{"compound": "TmPt5", "space_group": "F-43m", "method": "DFT (r2SCAN)", "cell volume V (Z = 4) [Å³]": 411.1}
{"compound": "Ba2InPO6", "space_group": "Fm-3m", "method": "DFT-LDA", "unit-cell volume [Å³]": 477.4, "number of formula units Z": 4}
{"compound": "InSbSSe₂", "space_group": "P3m1", "method": "rVV10", "volume of the unit cell (Z = 1) [Å³]": 132.5, "volume per atom [Å³]": 26.49}
{"compound": "rock salt SrS", "method": "revPBE", "cell volume [Å³]": 228.3, "number of atoms in the cell": 8}
{"compound": "ErLiS₂", "space_group": "R3̄m", "method": "DFT (PBEsol)", "unit-cell volume (hexagonal axes, 12 atoms) [Å³]": 230.6}
{"compound": "alpha-MgH2", "space_group": "P42/mnm", "method": "r2SCANh", "unit-cell volume [Å³]": 60.00, "number of formula units Z": 2}
{"compound": "CdS2O7", "space_group": "P21/c", "method": "DFT (r2SCAN)", "unit cell volume [Å³]": 561.2, "number of atoms in the cell": 40}
{"compound": "MoCr₃O₆", "space_group": "R3", "method": "r2SCAN+U", "volume of the unit cell (hexagonal axes, Z = 3) [Å³]": 308.1, "volume per atom [Å³]": 10.27}
{"compound": "Al₅PtMoNb", "space_group": "Pmm2", "method": "PET-OMat-S (machine-learned potential)", "unit-cell volume [Å³]": 124.7, "number of atoms in the cell": 8}
{"compound": "C₂GeSi₉", "space_group": "P3m1", "method": "DFT (r2SCAN)", "unit cell volume [Å³]": 204.3, "number of formula units Z": 1}
{"compound": "HfCu₂Ba₂S₅", "space_group": "C2/m", "method": "PET-MAD-S 1.6 (machine-learned potential)", "cell volume (20 atoms) [Å³]": 444.8, "volume per atom [Å³]": 22.24}
{"compound": "YP", "space_group": "Fm3̄m", "method": "DFT (PBEsol)", "volume of the unit cell (Z = 4) [Å³]": 175.7}
{"compound": "ZnCo2Ge", "space_group": "Fm-3m", "method": "DFT (r2SCAN)", "remark": "doubtful", "volume of the unit cell (Z = 4) [Å³]": 184.3}
{"compound": "Al₃InPAs₃", "space_group": "Pmm2", "method": "BEEF-vdW", "volume of the unit cell (8 atoms) [Å³]": 194.7}
{"compound": "NbCs₃SeTe₃", "space_group": "R3m", "method": "DFT (r2SCAN)", "volume of the unit cell (hexagonal axes, Z = 3) [Å³]": 1142}
{"compound": "β-brass (ZnCu)", "space_group": "Pm3̄m", "method": "DFT (PBEsol)", "unit cell volume [Å³]": 24.60, "number of atoms in the cell": 2}